Calculated properties

At the r2SCAN + spin-orbit coupling level, electron transport in norsethite barium magnesium carbonate (R-3c, rhombohedral) shows a thermoelectric power (TEP) at 900 K with doping of 1e+18 per cubic centimetre of -679 μV/K, a thermoelectric power (TEP) at 900 K with doping of 1e+19 per cubic centimetre of -481 μV/K, a thermoelectric power (TEP) at 900 K with doping of 1e+20 per cubic centimetre of -288 μV/K and a thermoelectric power (TEP) at 900 K with doping of 1e+21 per cubic centimetre of -120 μV/K. At the r2SCAN + spin-orbit coupling level, valence-band holes in scandium sesquitelluride (Sc2Te3) (C2/m, monoclinic) (remark: The undoped crystal's own electrons and holes change the coefficient by 10 μV/K or more up to 10¹⁹ per cm³ at 300 K, up to 10²⁰ at 600 K and up to 10²⁰ at 900 K, and the second set's often at heavier doping and lower temperature too. Those values, of which some even have their sign reversed, hang on the overlap, and on giving electrons and holes the same relaxation time. r2SCAN can close a real gap. HSE06 gives these bands a gap of 0.22 eV) shows a thermoelectric power (TEP) at 900 K with doping of 1e+18 per cubic centimetre of -13 μV/K, a thermoelectric power (TEP) at 900 K with doping of 1e+19 per cubic centimetre of -4 μV/K and a thermoelectric power (TEP) at 900 K with doping of 1e+20 per cubic centimetre of 63 μV/K. At the r2SCAN + spin-orbit coupling level, electron transport in CuZrSiP (P4/nmm, tetragonal) (remark: The undoped crystal's own electrons and holes change the coefficient by 10 μV/K or more up to 10²¹ per cm³ at 300 K, up to 10²¹ at 600 K and up to 10²¹ at 900 K, and the second set's often at heavier doping and lower temperature too. Those values hang on the overlap, and on giving electrons and holes the same relaxation time. r2SCAN can close a real gap. HSE06 gives these bands no gap) shows a thermoelectric power (TEP) at 900 K with doping of 1e+18 per cubic centimetre of -16 μV/K, a thermoelectric power (TEP) at 900 K with doping of 1e+19 per cubic centimetre of -16 μV/K, a thermoelectric power (TEP) at 900 K with doping of 1e+20 per cubic centimetre of -16 μV/K and a thermoelectric power (TEP) at 900 K with doping of 1e+21 per cubic centimetre of -15 μV/K. At the r2SCAN + spin-orbit coupling level, valence-band holes in rock salt strontia (Fm-3m, cubic) shows a thermoelectric power (TEP) at 900 K with doping of 1e+18 per cubic centimetre of 915 μV/K, a thermoelectric power (TEP) at 900 K with doping of 1e+19 per cubic centimetre of 717 μV/K, a thermoelectric power (TEP) at 900 K with doping of 1e+20 per cubic centimetre of 519 μV/K and a thermoelectric power (TEP) at 900 K with doping of 1e+21 per cubic centimetre of 323 μV/K. At the HSE06 + spin-orbit coupling level, electron transport in titanite-type AlCaSiO4F shows a thermoelectric power (TEP) at 900 K with doping of 1e+18 per cubic centimetre of -542 μV/K, a thermoelectric power (TEP) at 900 K with doping of 1e+19 per cubic centimetre of -345 μV/K and a thermoelectric power (TEP) at 900 K with doping of 1e+20 per cubic centimetre of -162 μV/K. At the r2SCAN + spin-orbit coupling level, valence-band holes in ordered Mg0.5Zn0.5Te (Pmn2_1, orthorhombic) shows a thermoelectric power (TEP) at 900 K with doping of 1e+18 per cubic centimetre of 652 μV/K, a thermoelectric power (TEP) at 900 K with doping of 1e+19 per cubic centimetre of 454 μV/K, a thermoelectric power (TEP) at 900 K with doping of 1e+20 per cubic centimetre of 261 μV/K and a thermoelectric power (TEP) at 900 K with doping of 1e+21 per cubic centimetre of 103 μV/K. At the r2SCAN + spin-orbit coupling level, valence-band holes in stannite-type InZn2CuSe4 (remark: The undoped crystal's own electrons and holes change the coefficient by 10 μV/K or more up to 10¹⁸ per cm³ at 600 K and up to 10¹⁹ at 900 K, and the second set's often at heavier doping and lower temperature too. Those values, of which some even have their sign reversed, hang on the gap, and on giving electrons and holes the same relaxation time. r2SCAN usually makes a gap too narrow. HSE06 gives these bands a gap of 1.37 eV) shows a thermoelectric power (TEP) at 900 K with doping of 1e+18 per cubic centimetre of -44 μV/K, a thermoelectric power (TEP) at 900 K with doping of 1e+19 per cubic centimetre of 512 μV/K, a thermoelectric power (TEP) at 900 K with doping of 1e+20 per cubic centimetre of 349 μV/K and a thermoelectric power (TEP) at 900 K with doping of 1e+21 per cubic centimetre of 170 μV/K. According to r2SCAN + spin-orbit coupling, valence-band holes in perovskite calcium hafnium sulfide has a thermoelectric power (TEP) at 900 K with doping of 1e+18 per cubic centimetre of 654 μV/K, a thermoelectric power (TEP) at 900 K with doping of 1e+19 per cubic centimetre of 457 μV/K, a thermoelectric power (TEP) at 900 K with doping of 1e+20 per cubic centimetre of 273 μV/K and a thermoelectric power (TEP) at 900 K with doping of 1e+21 per cubic centimetre of 134 μV/K. According to r2SCAN + spin-orbit coupling, valence-band holes in SnBa3P3 (P2_1/c, monoclinic) (remark: The undoped crystal's own electrons and holes change the coefficient by 10 μV/K or more up to 10¹⁸ per cm³ at 900 K, and the second set's often at heavier doping and lower temperature too. Those values hang on the gap, and on giving electrons and holes the same relaxation time. r2SCAN usually makes a gap too narrow. HSE06 gives these bands a gap of 1.37 eV) has a thermoelectric power (TEP) at 900 K with doping of 1e+18 per cubic centimetre of 571 μV/K, a thermoelectric power (TEP) at 900 K with doping of 1e+19 per cubic centimetre of 448 μV/K, a thermoelectric power (TEP) at 900 K with doping of 1e+20 per cubic centimetre of 254 μV/K and a thermoelectric power (TEP) at 900 K with doping of 1e+21 per cubic centimetre of 76 μV/K. According to r2SCAN + spin-orbit coupling, electron transport in In4CdP4Se (R3m, rhombohedral) has a thermoelectric power (TEP) at 900 K with doping of 1e+18 per cubic centimetre of -331 μV/K and a thermoelectric power (TEP) at 900 K with doping of 1e+19 per cubic centimetre of -157 μV/K. At the r2SCAN + spin-orbit coupling level, electron transport in PX-phase lead titanium oxide shows a thermoelectric power (TEP) at 900 K with doping of 1e+18 per cubic centimetre of -660 μV/K, a thermoelectric power (TEP) at 900 K with doping of 1e+19 per cubic centimetre of -462 μV/K, a thermoelectric power (TEP) at 900 K with doping of 1e+20 per cubic centimetre of -266 μV/K and a thermoelectric power (TEP) at 900 K with doping of 1e+21 per cubic centimetre of -82 μV/K. At the r2SCAN + spin-orbit coupling level, valence-band holes in tribarium tungstate (Ba3WO6) (C2/m, monoclinic) shows a thermoelectric power (TEP) at 900 K with doping of 1e+18 per cubic centimetre of 777 μV/K, a thermoelectric power (TEP) at 900 K with doping of 1e+19 per cubic centimetre of 579 μV/K, a thermoelectric power (TEP) at 900 K with doping of 1e+20 per cubic centimetre of 383 μV/K and a thermoelectric power (TEP) at 900 K with doping of 1e+21 per cubic centimetre of 202 μV/K. According to HSE06 hybrid DFT, holes in PrRhGe3 (I4mm) has a thermoelectric power (TEP) at 900 K with doping of 1e+18 per cubic centimetre of 0 μV/K, a thermoelectric power (TEP) at 900 K with doping of 1e+19 per cubic centimetre of 0 μV/K, a thermoelectric power (TEP) at 900 K with doping of 1e+20 per cubic centimetre of 0 μV/K and a thermoelectric power (TEP) at 900 K with doping of 1e+21 per cubic centimetre of 1 μV/K. At the r2SCAN + spin-orbit coupling level, electrons in Fe3Al2Si4 (Cmcm) (remark: The undoped crystal's own electrons and holes change the coefficient by 10 μV/K or more up to 10²¹ per cm³ at 300 K, up to 10²¹ at 600 K and up to 10²¹ at 900 K, and the second set's often at heavier doping and lower temperature too. Those values, of which some even have their sign reversed, hang on the overlap, and on giving electrons and holes the same relaxation time) shows a thermoelectric power (TEP) at 900 K with doping of 1e+18 per cubic centimetre of 5 μV/K, a thermoelectric power (TEP) at 900 K with doping of 1e+19 per cubic centimetre of 5 μV/K, a thermoelectric power (TEP) at 900 K with doping of 1e+20 per cubic centimetre of 6 μV/K and a thermoelectric power (TEP) at 900 K with doping of 1e+21 per cubic centimetre of 8 μV/K. According to r2SCAN + spin-orbit coupling, electron transport in barium digermanate (BaGe2O5) (Cmce, orthorhombic) has a thermoelectric power (TEP) at 900 K with doping of 1e+18 per cubic centimetre of -497 μV/K, a thermoelectric power (TEP) at 900 K with doping of 1e+19 per cubic centimetre of -302 μV/K and a thermoelectric power (TEP) at 900 K with doping of 1e+20 per cubic centimetre of -127 μV/K. According to HSE06 + spin-orbit coupling, holes in Y3ScO6 (Ia-3) (remark: The holes are so heavy that they may hop rather than move in bands, which the calculation assumes) has a thermoelectric power (TEP) at 900 K with doping of 1e+18 per cubic centimetre of 837 μV/K, a thermoelectric power (TEP) at 900 K with doping of 1e+19 per cubic centimetre of 638 μV/K, a thermoelectric power (TEP) at 900 K with doping of 1e+20 per cubic centimetre of 440 μV/K and a thermoelectric power (TEP) at 900 K with doping of 1e+21 per cubic centimetre of 241 μV/K.